First-principles data

According to r2SCAN+rVV10, amorphous Zr76La16Hf8 oxide (remark: a learned potential made the glass; this method failed its lab check; its conductivities tend to be low) has a thermal conductivity at 300 K from Allen-Feldman theory of 0.934 W/m·K and a thermal diffusivity a (T = 300 K) of 0.382 mm²/s.
At the r2SCAN+rVV10 level, amorphous Al16Y12.6Hf9.5O61.9 (remark: a learned potential made the glass; this method failed its lab check; its conductivities tend to be low) shows a thermal conductivity at 300 K from Allen-Feldman theory of 0.886 W/m·K and a thermal diffusivity a (T = 300 K) of 0.363 mm²/s.
According to r2SCAN+rVV10, amorphous InSe (atomic ratio In:Se = 12:88) (remark: a learned potential made the glass; this method failed its lab check; its conductivities tend to be low) has a thermal conductivity at 300 K from Allen-Feldman theory of 0.135 W/m·K and a thermal diffusivity a (T = 300 K) of 0.103 mm²/s.
According to r2SCAN+rVV10, amorphous Hf32.4Lu7.1O30.2N30.2 (remark: a learned potential made the glass; this method failed its lab check; its conductivities tend to be low) has a thermal conductivity at 300 K from Allen-Feldman theory of 0.789 W/m·K and a thermal diffusivity a (T = 300 K) of 0.328 mm²/s.
According to r2SCAN+rVV10, amorphous As14Te86 (remark: a learned potential made the glass; this method failed its lab check; its conductivities tend to be low) has a thermal conductivity at 300 K from Allen-Feldman theory of 0.136 W/m·K and a thermal diffusivity a (T = 300 K) of 0.119 mm²/s.
According to r2SCAN+rVV10, amorphous La19.1Zr14.4Ta2.5O63.9 (remark: a learned potential made the glass; this method failed its lab check; its conductivities tend to be low) has a thermal conductivity at 300 K from Allen-Feldman theory of 0.787 W/m·K and a thermal diffusivity a (T = 300 K) of 0.350 mm²/s.
According to r2SCAN+rVV10, amorphous GaGeSe (atomic ratio Ga:Ge:Se = 22:15:63) (remark: a learned potential made the glass; this method failed its lab check; its conductivities tend to be low) has a thermal conductivity at 300 K from Allen-Feldman theory of 0.190 W/m·K and a thermal diffusivity a (T = 300 K) of 0.136 mm²/s.
According to r2SCAN+rVV10, amorphous Ta16.6Ba6.1Ti5.4Nb3.8O68.1 (remark: a learned potential made the glass; this method failed its lab check; its conductivities tend to be low) has a thermal conductivity at 300 K from Allen-Feldman theory of 0.626 W/m·K and a thermal diffusivity a (T = 300 K) of 0.292 mm²/s.